DFT results

At the DFT (r2SCAN) level, rhombohedral Ba4Th3PuN8 (R-3m, no. 166) shows an energy above hull of 47 meV/atom, a cohesive energy of 5.54 eV/atom, a states at Fermi level of 0.01 per eV per atom, an unenhanced Sommerfeld coefficient of 0.3 mJ/(mol K²), a density of 8.54 g/cm³ and a formation energy with spin-orbit coupling of -1.334 eV/atom.
According to DFT-PBEsol, GaAlPBi (Pmm2) has a lowest optical phonon at the zone centre (negative if imaginary) of 52.33 cm⁻¹, a mean linear thermal expansion coefficient at 300 K of 5.149 10⁻⁶/K, a mean Grüneisen parameter at 300 K of 0.612, a heat capacity at constant pressure at 300 K of 91.24 J/(mol K) and an entropy at 298.15 K of 134.04 J/(mol K).